Calculations on AlLiRh2 [Fm-3m, #225] with OFR2 yield a volume of the conventional unit cell (Z = 4) of 201.0 Å³.
With LDA, we obtain for Pb5SSe3Te [R3m] a volume of the conventional unit cell (hexagonal axes) of 823.6 Å³ and a number of formula units Z of 3.
With PET-OMAD-S (machine-learned potential), we obtain for HfSi4TaZr2 [Pmmm, #47] a volume of the conventional unit cell (8 atoms) of 135.0 Å³.
Calculations on AsK3Nb2Se11 [Cc, #9] with r²SCAN+rVV10 yield a volume of the conventional unit cell (68 atoms) of 1877 Å³ and a volume per atom of 27.61 Å³.
With PBEsol, we obtain for Cu3SbSe4 [I-42m] a volume of the conventional unit cell (Z = 2) of 354.1 Å³.
With r²SCAN, we obtain for wurtzite GaSb [P63mc] a volume of the conventional unit cell of 115.3 Å³ and a number of formula units Z of 2.
With PET-MAD-S 1.6 (machine-learned potential), we obtain for Mo2NbTaW4 [P-4m2, #115] a volume of the conventional unit cell of 130.9 Å³ and a number of formula units Z of 1.
Calculations on BaBiLi [P-62m, #189] with PBE yield a volume of the conventional unit cell (9 atoms) of 309.4 Å³ and a volume per atom of 34.37 Å³.
Calculations on Al2C3Ti5 [R-3m, #166] with PET-OMAD-S (machine-learned potential) yield a volume of the conventional unit cell (hexagonal axes) of 387.0 Å³, a number of atoms in the cell of 30 and a volume per atom of 12.90 Å³.
Calculations on Fe2NNaO2 [Cc, #9] with r²SCAN yield a volume of the conventional unit cell of 305.0 Å³ and a number of formula units Z of 4.
With r²SCAN, we obtain for Co2PtRh [P4/mmm, #123] a volume of the conventional unit cell (4 atoms) of 52.20 Å³ and a volume per atom of 13.05 Å³.
With RPBE, we obtain for CrP4 [C2/c, #15] a volume of the conventional unit cell of 308.0 Å³ and a number of atoms in the cell of 20.
Calculations on AsBaPd [P-6m2, #187] with sX-LDA yield a volume of the conventional unit cell of 74.00 Å³, a number of formula units Z of 1 and a volume per atom of 24.67 Å³.
Calculations on AgBiO2 [P4mm, #99] with PBE+D3(BJ) yield a volume of the conventional unit cell (Z = 1) of 60.76 Å³ and a volume per atom of 15.19 Å³.
With PBEsol, we obtain for CaMn2Sb2 [P-3m1, #164] a volume of the conventional unit cell (5 atoms) of 120.7 Å³.
Calculations on LaNaSb [P6_3/mmc, #194] with r²SCAN yield a volume of the conventional unit cell (6 atoms) of 181.4 Å³.
With vdW-DF-cx, we obtain for C2TaTiV [C2, #5] a volume of the conventional unit cell of 118.8 Å³ and a number of atoms in the cell of 10.
Calculations on AgCa2Cl6Li [R3, #146] with PBEsol yield a volume of the conventional unit cell (hexagonal axes, 30 atoms) of 710.9 Å³ and a volume per atom of 23.70 Å³.
With PBEsol, we obtain for Ge2Hf2NbTa [Immm, #71] a volume of the conventional unit cell of 214.2 Å³ and a number of formula units Z of 2.
With PET-OMat-S (machine-learned potential), we obtain for SnO2 [C2221] a volume of the conventional unit cell (Z = 8) of 557.6 Å³ and a volume per atom of 23.23 Å³.
Calculations on AuRhSn2 [P-3m1, #164] with r²SCAN yield a volume of the conventional unit cell of 82.60 Å³, a number of formula units Z of 1 and a volume per atom of 20.65 Å³.
With optB88-vdW, we obtain for Rh2Sm [Fd-3m, #227] a volume of the conventional unit cell of 438.2 Å³ and a number of formula units Z of 8.
Calculations on Co12MoTaTi2 [Fmm2, #42] with PET-OMat-S (machine-learned potential) yield a volume of the conventional unit cell (64 atoms) of 750.3 Å³.
Calculations on C2SeSnTa4 [P-6m2, #187] with PBEsol yield a volume of the conventional unit cell of 118.9 Å³ and a number of atoms in the cell of 8.